Computed values

(110) monoclinic Ca₅As₄P₄ surface [#12], terminated by half a plane of Ca over As by r2SCAN → surface energy 0.9 J/m2